At the r²SCAN level, SrSiS₃ in C2/m shows a theoretical dE_g^dir/d ln V of -0.35 eV and a bulk modulus B of 34.9 GPa.